Calculated properties

PBEsol gives SrNiZnAl2 (space group I4mm) a cell volume of 188.1 Å³ and a number of formula units Z of 2.
r2SCAN+rVV10 predicts that hexagonal RbNa2Bi (space group P63/mmc) has a volume of the conventional unit cell (Z = 2) of 305.5 Å³.
PW91 predicts that cubic Ti (space group Fm-3m) has a volume of the conventional unit cell of 69.04 Å³ and a number of atoms in the cell of 4.
r2SCAN gives rhombohedral Ho6NpO12 (space group R-3) a unit-cell volume (hexagonal axes) of 781.5 Å³, a number of atoms in the cell of 57 and a volume per atom of 13.71 Å³.